Q: What does r²SCAN+rVV10 give for the Sn4Au2Pt(100) surface (#12)?
A: The surface energy σ is 1.1 J/m^2.

Task: estimate the r²SCAN+rVV10 result for the chalcopyrite copper indium selenide(101) surface (#122).
Answer: surface energy σ 0.6 J/m^2

Q: What does r2SCAN give for the Ga9Pt2Y3(100) surface (#71) (Ga9Pt2Y3-terminated, with Ga9Pt2Y3 beneath)?
A: The surface energy σ is 1.3 J/m^2.

Task: estimate the r2SCAN result for the SnGa4C4(10-10) surface (#186).
Answer: surface energy σ 1.3 J/m^2